CuNi2SbO6 in R3 was studied in r2SCAN+U, where its mean electron mass equals 8.60 m_e.